{"formula": "AgIn2PTe2", "sg": "I-4m2", "xc": "PET-OMAD-S (machine-learned potential)", "cell volume (Z = 2) [Å³]": 363.9}